Computed values

formula & symmetry & method & theoretical minimum direct band gap [eV] & ρ [g/cm³] & decomposition energy (negative if stable) [meV/atom] \\
\hline
BeP2O6 & Ibam, orthorhombic & PBE0 & 8.80 & 2.54 & 27 \\